cubic perovskite BaNbO₃ | SevenNet-l3i5 (machine-learned potential) | unit cell volume: 71.70 Å³ | number of atoms in the cell: 5
TaIr₃Al₂ in P4/mmm | optPBE-vdW | cell volume (Z = 1): 87.75 Å³